Computed values

| crystal | symmetry | case | theory | site-exchange energy for two neighboring atoms [eV] |
|---|---|---|---|---|
| hexagonal Nb4VS8 | P63/mmc, no. 194 | one niobium and one vanadium atom with their lattice sites swapped, charge: 0 | DFT-r2SCAN | 1.23 |
| Ba3Fe3NbSi2O14 | P321 | Fe and Si on each other's sites, charge: 0 | r2SCAN+U | 0.67 |
| orthorhombic RuIr3O8 | Immm, no. 71 | (Ir_Ru + Ru_Ir) defect complex, charge: 0 | DFT-r2SCAN | 0.00 |
| cubic Y4RhAl | F-43m, no. 216 | (Al_Rh + Rh_Al) defect complex, charge: 0 | DFT-r2SCAN | 1.39 |
| monoclinic BaIrO3 | C2/c, no. 15 | (Ba_Ir + Ir_Ba) defect complex, charge: 0 | DFT-r2SCAN | 5.30 |
| tetragonal TaVO4 | I41md, no. 109 | one tantalum and one vanadium atom with their lattice sites swapped, charge: 0 | r2SCAN+U | 0.20 |
| monoclinic Cu3NiO(PO4)2 | P21/c, no. 14 | (Cu_Ni + Ni_Cu) defect complex, charge: 0 | r2SCAN+U | 0.55 |
| cubic FeGe | - | (Fe_Ge + Ge_Fe) defect complex, charge: 0 | DFT-r2SCAN | 2.01 |